Calculated properties

chalcopyrite AgAlTe2
functional: DFT-r2SCAN
Eg at room temperature (r2SCAN+rVV10): 1.59 eV
experimental value: band gap = 2.27 eV (chalcopyrite, direct)